DFT results

compound	space group	functional	remark	result
W2TaB4	Immm, orthorhombic	PBEsol	doubtful: it relaxed to a cell whose proportions differ from the given one's by over 8%	volume per atom 10 Å^3/atom
Dy3AlC	Pm-3m	r2SCAN	-	electron occupation of the 5d subshell per dysprosium atom 1.9; centre of gravity of the occupied Dy 5d states with respect to the Fermi energy -1.71 eV; electron occupation of the 3p subshell per aluminum atom 2.6; centre of gravity of the occupied Al 3p states with respect to the Fermi energy -0.98 eV; electron occupation of the 2p subshell per carbon atom 3.3; centre of gravity of the occupied C 2p states with respect to the Fermi energy -1.83 eV
YP	Fm-3m	PBEsol	-	density of states N(E) averaged over approximately E_F ± 0.2 eV 0.115 states/eV per atom
Au2AgGeTe4	I-42m, tetragonal	r2SCAN+rVV10	-	ρλ along the worst axis 30.8 ×10⁻¹⁶ Ω m²
Fe2LiCsCl8	C2/m, monoclinic	r2SCAN+U+rVV10	-	m_e* 35.00 m_e
ordered Mg0.2Cd0.8O	I4/m, tetragonal	HSE06	-	calculated smallest valence-to-conduction band separation at the same k-point 2.59 eV; calculated band gap with SOC 1.33 eV
ordered ScGa0.5Al1.5	Fmmm, orthorhombic	r2SCAN	-	ρλ along the worst axis 23.0 ×10⁻¹⁶ Ω m²
SrBa2Te3	Immm, orthorhombic	r2SCAN+rVV10	-	electron occupation of the 5p subshell per barium atom 6.0; normalized first moment of the occupied Ba 5p projected density of states about the VBM -12.55 eV; electron occupation of the 5s subshell per tellurium atom 1.9; normalized first moment of the occupied Te 5s projected density of states about the VBM -9.41 eV; electron occupation of the 5p subshell per tellurium atom 5.4; normalized first moment of the occupied Te 5p projected density of states about the VBM -1.06 eV